Simulation summary

r²SCAN+U gives the sodium cerium vanadium fluoride Na2CeVF8 (P2/m, no. 10) an electron mass parallel to the a-axis of 2.2 mₑ. DFT-r2SCAN gives morinite (NaCa2Al2(PO4)2(OH)F4·2H2O) an electron effective mass in a direction tilted 3 degrees from the perpendicular to the ab plane of 0.54 mₑ and an effective electron mass m*e (⊥ to that direction) of 0.53 mₑ. DFT-r2SCAN predicts that Na2Dy2B2TeO10 (P21/c) has an electron effective mass in a direction tilted 2 degrees from the perpendicular to the ab plane of 0.58 mₑ, an electron effective mass along b of 0.69 mₑ and a me* (2° from [100]) of 0.96 mₑ. r²SCAN+rVV10 predicts that Rb3Bi3NpS8 (R-3m) has an in-plane (ab) electron effective mass of 9.1 mₑ.